DFT results

PET-OMat-S (machine-learned potential) gives tetragonal Au-Pd-In compound AuPd2In2 (space group I4mm) a unit cell volume of 191.0 Å³ and a number of formula units Z of 2.
r2SCAN meta-GGA predicts that trigonal In6NP3Sb2 (space group P3m1) has a unit cell volume of 322.3 Å³ and a number of atoms in the cell of 12.
r2SCAN meta-GGA gives monoclinic B3Li6NdO9 (space group P21/c) a unit cell volume (76 atoms) of 781.3 Å³.
r2SCAN meta-GGA gives LaTa2N4 (space group Cmcm) a unit cell volume (Z = 4) of 348.0 Å³ and a volume per atom of 12.43 Å³.
SCAN predicts that trigonal Cd2S3SeZn2 (space group P3m1) has a unit cell volume of 183.6 Å³ and a number of formula units Z of 1.
DFT (PBEsol) predicts that tetragonal Ti-Mo-Sn compound TiMoSn (space group I4/mmm) has a unit cell volume (12 atoms) of 223.2 Å³ and a volume per atom of 18.60 Å³.
DFT (PBEsol) predicts that monoclinic cesium gold iodide (Cs3Au2I) (space group C2/c) has a unit cell volume (Z = 4) of 1179 Å³.
DFT (PBEsol) predicts that monoclinic hafnium niobium cobalt germanide (HfNbCoGe2) (space group C2/m) has a unit cell volume (20 atoms) of 307.5 Å³.
MACE-MPA-0 (machine-learned potential) gives orthorhombic La-Zn compound LaZn2 (space group Imma) a unit cell volume of 272.9 Å³ and a number of atoms in the cell of 12.
r2SCAN meta-GGA predicts that cubic sodium hydride (space group Fm-3m) has a unit cell volume (Z = 4) of 110.2 Å³ and a volume per atom of 13.77 Å³.
rVV10 predicts that hexagonal Mn-Sn compound Mn3Sn (space group P63/mmc) has a unit cell volume (8 atoms) of 112.2 Å³.
r2SCAN meta-GGA gives indium monophosphide a unit cell volume of 206.1 Å³, a number of formula units Z of 4 and a volume per atom of 25.76 Å³.
r2SCAN meta-GGA predicts that rhombohedral LuO6SbSr2 (space group R-3) has a unit cell volume (hexagonal axes, 30 atoms) of 412.8 Å³ and a volume per atom of 13.76 Å³.
DFT (PBEsol) gives trigonal scandium aluminum nitride (ScAlN2) (space group P3m1) a unit cell volume of 49.06 Å³ and a number of formula units Z of 1.
r²SCAN+U gives trigonal strontium niobium vanadium oxide (SrNbV2O8) (space group P-3m1) a unit cell volume (Z = 1) of 182.2 Å³.
DFT (PBEsol) gives tetragonal gallium aluminum antimonide (GaAlSb2) (space group P-4m2) a unit cell volume of 115.8 Å³, a number of formula units Z of 1 and a volume per atom of 28.96 Å³.
HISS predicts that cubic titanium palladium antimonide (Ti6PdSb) (space group Pm-3) has a unit cell volume (Z = 1) of 133.0 Å³ and a volume per atom of 16.63 Å³.
HISS predicts that GaInAl2O6 (space group P-3m1) has a unit cell volume (10 atoms) of 99.89 Å³.
HSE06 hybrid DFT predicts that orthorhombic magnesium zinc mercury telluride (MgZn2Hg2Te5) (space group Imm2) has a unit cell volume (20 atoms) of 647.9 Å³ and a volume per atom of 32.40 Å³.
r²SCAN+D3(BJ)-ATM gives La2InSbTe6 (space group Cm) a unit cell volume (20 atoms) of 743.4 Å³ and a volume per atom of 37.17 Å³.
r²SCAN+rVV10 gives La4Au2Bi (space group I-42d) a unit cell volume of 868.8 Å³ and a number of atoms in the cell of 28.
r²SCAN+rVV10 gives triclinic C10H8N2S (space group P-1) a unit cell volume of 418.7 Å³, a number of formula units Z of 2 and a volume per atom of 9.970 Å³.
rev-vdW-DF2 gives trigonal hafnium tantalum tin sulfide (HfTaSnS6) (space group P3m1) a unit cell volume of 191.8 Å³ and a number of atoms in the cell of 9.
DFT-LDA predicts that trigonal BrHgLiS (space group P3m1) has a unit cell volume (Z = 1) of 97.41 Å³.
DFT (PBEsol) predicts that orthorhombic Mn-Fe-Co-Ni compound MnFeCo3Ni3 (space group Pmm2) has a unit cell volume (Z = 1) of 84.22 Å³ and a volume per atom of 10.53 Å³.
HSE06 hybrid DFT gives orthorhombic copper beryllium aluminum selenide (CuBe2AlSe4) (space group Pmn21) a unit cell volume (Z = 2) of 310.4 Å³ and a volume per atom of 19.40 Å³.
DFT (PBEsol) predicts that tetragonal As3PSi4Ta2V2 (space group I4mm) has a unit cell volume of 352.0 Å³ and a number of formula units Z of 2.
r2SCAN meta-GGA gives trigonal Hf-Ni-Au-Al compound Hf2Ni3AuAl2 (space group P3m1) a unit cell volume (Z = 1) of 121.4 Å³.
r2SCAN meta-GGA predicts that tetragonal CoGe2Mn2RhTi2 (space group P-4m2) has a unit cell volume of 100.6 Å³ and a number of atoms in the cell of 8.
DFT (PBEsol) predicts that rhombohedral strontium lanthanum hafnium oxide (SrLa2HfO6) (space group R3) has a unit cell volume (hexagonal axes) of 467.7 Å³ and a number of formula units Z of 3.
r2SCAN meta-GGA predicts that ZrAs2O7 (space group P21/c) has a unit cell volume (Z = 4) of 640.4 Å³ and a volume per atom of 16.01 Å³.
GAM gives cubic Rh-Li compound RhLi7 (space group Fm-3m) a unit cell volume (Z = 4) of 532.4 Å³.